Calculated properties

1. MnCrAsO6 [P42nm, #102]: r2SCAN+U rms thermal displacement of O atoms parallel to c at 298 K 0.056 Å, rms vibrational amplitude of oxygen in a direction perpendicular to c at 298 K 0.068 Å
2. YCuSnSe3 [P21/m]: r²SCAN root-mean-square displacement of tin atoms along a at 298 K 0.116 Å, root-mean-square displacement of selenium atoms along a at 298 K 0.110 Å, root mean square displacement (RMSD) of Se along the crystallographic b axis at 298 K 0.122 Å, rms thermal displacement of Se atoms parallel to c at 298 K 0.112 Å
3. BaCaMgSb2 [Cmc21]: r2SCAN+rVV10 root-mean-square displacement of barium atoms along a at 298 K 0.108 Å, root mean square displacement (RMSD) of Ba along the crystallographic b axis at 298 K 0.101 Å, rms thermal displacement of Ba atoms parallel to c at 298 K 0.132 Å, root-mean-square displacement of calcium atoms along a at 298 K 0.105 Å, root mean square displacement (RMSD) of Ca along the crystallographic b axis at 298 K 0.121 Å, rms thermal displacement of Ca atoms parallel to c at 298 K 0.099 Å
4. HfS (hafnium monosulfide) [I41md, #109]: r²SCAN rms thermal displacement of Hf atoms parallel to c at 298 K 0.054 Å, rms vibrational amplitude of hafnium in a direction perpendicular to c at 298 K 0.054 Å, rms thermal displacement of S atoms parallel to c at 298 K 0.061 Å, rms vibrational amplitude of sulfur in a direction perpendicular to c at 298 K 0.061 Å
5. Ca3Ti2O7 [Cmc21, #36]: r²SCAN root-mean-square displacement of calcium atoms along a at 298 K 0.075 Å, root mean square displacement (RMSD) of Ca along the crystallographic b axis at 298 K 0.090 Å, rms thermal displacement of Ca atoms parallel to c at 298 K 0.095 Å, root-mean-square displacement of titanium atoms along a at 298 K 0.071 Å, root mean square displacement (RMSD) of Ti along the crystallographic b axis at 298 K 0.066 Å, rms thermal displacement of Ti atoms parallel to c at 298 K 0.065 Å
6. ekanite (Ca2ThSi8O20): r²SCAN rms thermal displacement of Ca atoms parallel to c at 298 K 0.102 Å, rms vibrational amplitude of calcium in a direction perpendicular to c at 298 K 0.092 Å, rms thermal displacement of Th atoms parallel to c at 298 K 0.073 Å, rms vibrational amplitude of thorium in a direction perpendicular to c at 298 K 0.058 Å, rms thermal displacement of Si atoms parallel to c at 298 K 0.075 Å, rms vibrational amplitude of silicon in a direction perpendicular to c at 298 K 0.072 Å
7. Ba2ZnBiP [P21/m]: r2SCAN+rVV10 root-mean-square displacement of barium atoms along a at 298 K 0.133 Å, root mean square displacement (RMSD) of Ba along the crystallographic b axis at 298 K 0.107 Å, rms thermal displacement of Ba atoms parallel to c at 298 K 0.113 Å, root-mean-square displacement of zinc atoms along a at 298 K 0.115 Å, root mean square displacement (RMSD) of Zn along the crystallographic b axis at 298 K 0.123 Å, rms thermal displacement of Zn atoms parallel to c at 298 K 0.130 Å
8. MgZrN2 [Pnma]: r²SCAN root-mean-square displacement of nitrogen atoms along a at 298 K 0.073 Å, root mean square displacement (RMSD) of N along the crystallographic b axis at 298 K 0.065 Å, rms thermal displacement of N atoms parallel to c at 298 K 0.073 Å
9. Zn2SnO4 (dizinc stannate) [Cmmm, #65]: r²SCAN root-mean-square displacement of oxygen atoms along a at 298 K 0.101 Å, root mean square displacement (RMSD) of O along the crystallographic b axis at 298 K 0.073 Å, rms thermal displacement of O atoms parallel to c at 298 K 0.075 Å
10. Al3O4F [Cc, #9]: r²SCAN root-mean-square displacement of aluminum atoms along a at 298 K 0.059 Å, root mean square displacement (RMSD) of Al along the crystallographic b axis at 298 K 0.055 Å, rms thermal displacement of Al atoms parallel to c at 298 K 0.057 Å, root-mean-square displacement of oxygen atoms along a at 298 K 0.064 Å, root mean square displacement (RMSD) of O along the crystallographic b axis at 298 K 0.059 Å, rms thermal displacement of O atoms parallel to c at 298 K 0.059 Å
11. TlMnF4 [C2/c, #15]: r2SCAN+U root-mean-square displacement of fluorine atoms along a at 298 K 0.144 Å, root mean square displacement (RMSD) of F along the crystallographic b axis at 298 K 0.142 Å, rms thermal displacement of F atoms parallel to c at 298 K 0.146 Å
12. FeAu3O6 [C2/m, #12]: r2SCAN+U root-mean-square displacement of oxygen atoms along a at 298 K 0.097 Å, root mean square displacement (RMSD) of O along the crystallographic b axis at 298 K 0.072 Å, rms thermal displacement of O atoms parallel to c at 298 K 0.103 Å
13. ZnAuF6 [P21/c, #14]: r²SCAN root-mean-square displacement of zinc atoms along a at 298 K 0.103 Å, root mean square displacement (RMSD) of Zn along the crystallographic b axis at 298 K 0.095 Å, rms thermal displacement of Zn atoms parallel to c at 298 K 0.106 Å, root-mean-square displacement of gold atoms along a at 298 K 0.089 Å, root mean square displacement (RMSD) of Au along the crystallographic b axis at 298 K 0.087 Å, rms thermal displacement of Au atoms parallel to c at 298 K 0.091 Å
14. CuCoPtS4 [Imma, #74]: r²SCAN root-mean-square displacement of platinum atoms along a at 298 K 0.060 Å, root mean square displacement (RMSD) of Pt along the crystallographic b axis at 298 K 0.056 Å, rms thermal displacement of Pt atoms parallel to c at 298 K 0.057 Å, root-mean-square displacement of sulfur atoms along a at 298 K 0.069 Å, root mean square displacement (RMSD) of S along the crystallographic b axis at 298 K 0.069 Å, rms thermal displacement of S atoms parallel to c at 298 K 0.068 Å
15. AgBiOTe [P4/nmm, #129]: r²SCAN rms thermal displacement of Te atoms parallel to c at 298 K 0.099 Å, rms vibrational amplitude of tellurium in a direction perpendicular to c at 298 K 0.108 Å
16. high-barium disilicate: r²SCAN root-mean-square displacement of oxygen atoms along a at 298 K 0.119 Å, root mean square displacement (RMSD) of O along the crystallographic b axis at 298 K 0.120 Å, rms thermal displacement of O atoms parallel to c at 298 K 0.109 Å
17. K2Zn2Be2Si3O11 [Imma]: r²SCAN root-mean-square displacement of beryllium atoms along a at 298 K 0.073 Å, root mean square displacement (RMSD) of Be along the crystallographic b axis at 298 K 0.084 Å, rms thermal displacement of Be atoms parallel to c at 298 K 0.088 Å, root-mean-square displacement of silicon atoms along a at 298 K 0.068 Å, root mean square displacement (RMSD) of Si along the crystallographic b axis at 298 K 0.065 Å, rms thermal displacement of Si atoms parallel to c at 298 K 0.069 Å
18. CaLaFeTaO6 [Pc, #7]: r2SCAN+U root-mean-square displacement of iron atoms along a at 298 K 0.073 Å, root mean square displacement (RMSD) of Fe along the crystallographic b axis at 298 K 0.072 Å, rms thermal displacement of Fe atoms parallel to c at 298 K 0.072 Å, root-mean-square displacement of tantalum atoms along a at 298 K 0.062 Å, root mean square displacement (RMSD) of Ta along the crystallographic b axis at 298 K 0.062 Å, rms thermal displacement of Ta atoms parallel to c at 298 K 0.062 Å
19. ZnTiF6 (zinc fluorotitanate) [R-3, #148]: r²SCAN rms thermal displacement of Zn atoms parallel to c at 298 K 0.090 Å, rms vibrational amplitude of zinc in a direction perpendicular to c at 298 K 0.095 Å, rms thermal displacement of Ti atoms parallel to c at 298 K 0.080 Å, rms vibrational amplitude of titanium in a direction perpendicular to c at 298 K 0.086 Å, rms thermal displacement of F atoms parallel to c at 298 K 0.123 Å, rms vibrational amplitude of fluorine in a direction perpendicular to c at 298 K 0.122 Å
20. Cu6GeNbS8 [P63mc, #186]: r²SCAN rms thermal displacement of Cu atoms parallel to c at 298 K 0.115 Å, rms vibrational amplitude of copper in a direction perpendicular to c at 298 K 0.119 Å, rms thermal displacement of Ge atoms parallel to c at 298 K 0.085 Å, rms vibrational amplitude of germanium in a direction perpendicular to c at 298 K 0.090 Å, rms thermal displacement of Nb atoms parallel to c at 298 K 0.082 Å, rms vibrational amplitude of niobium in a direction perpendicular to c at 298 K 0.086 Å
21. CmHCl2 [R3m, #160]: r2SCAN+rVV10 u_rms(Cm) ∥ c at 298 K 0.112 Å, Cm rms vibrational amplitude normal to the c-axis at 298 K 0.074 Å, rms thermal displacement of H atoms parallel to c at 298 K 0.177 Å, rms vibrational amplitude of hydrogen in a direction perpendicular to c at 298 K 0.131 Å, rms thermal displacement of Cl atoms parallel to c at 298 K 0.105 Å, rms vibrational amplitude of chlorine in a direction perpendicular to c at 298 K 0.109 Å